DFT results

CrF6Mn2 [P4_2/mnm]; r²SCAN+U (remark: has imaginary modes); most imaginary phonon frequency: -114 cm-1; highest phonon frequency: 518 cm-1; highest longitudinal phonon frequency at gamma: 516 cm-1
Ti3VMo [C2/m], (31-1) surface; r²SCAN; surface energy: 2.1 J/m2
BaCu4Sb2 [R-3m]; r²SCAN; reflectance (450 nm): 46 %; reflectance (550 nm): 46 %; reflectance (633 nm): 44 %; reflectance (650 nm): 44 %
GeTiZr [P-62m]; BLYP; density of states within about 0.2 eV of the Fermi level: 0.726 states/eV per atom
CuAt [F-43m], (311) surface; r²SCAN+rVV10; surface energy: 0.3 J/m2
KCdCrBr6 [P312], +1% biaxial strain in the (0001) plane; PBEsol+DMFT; largest lasting moment of a d shell in the paramagnet: 3.165 μB; largest instantaneous moment of a d shell: 3.334 μB
CGeNTi3 [P-3m1]; r²SCAN; permittivity at 633 nm (ε1): -3.8; permittivity at 633 nm (ε2): 19
monoclinic HfO2 [P2_1/c], Gd_Hf; r²SCAN with HSE06 band edges; emission width at 300 K (electron capture at charge 0): 0.62 eV
Ba3Br14SrZn3 [P31m]; SevenNet-l3i5 (machine-learned potential); formation energy: -1.7 eV/atom
CuGaS1.25Te0.75 [I-42d], substitutionally disordered alloy; r²SCAN+rVV10; mixing energy: 51.1 meV/atom; interaction parameter: 0.436 eV per shared site; density: 5.24 g/cm³; volume above Vegard's law: 0.0 %
Ag3InSr2Zn4 [P-4m2]; r²SCAN; states at the Fermi level per eV per atom of its element (Sr 4d): 0.85; states at the Fermi level per eV per atom of its element (Ag 4d): 0.045; states at the Fermi level per eV per atom of its element (Zn 3d): 0.007; states at the Fermi level per eV per atom of its element (In 5s): 0.045; states at the Fermi level per eV per atom of its element (In 5p): 0.74
AgInTeSe [I212121]; r²SCAN+rVV10; elastic constant (C11): 56.7 GPa; elastic constant (C12): 43.1 GPa; elastic constant (C13): 42.1 GPa; elastic constant (C22): 61.0 GPa; elastic constant (C23): 44.1 GPa; elastic constant (C33): 56.9 GPa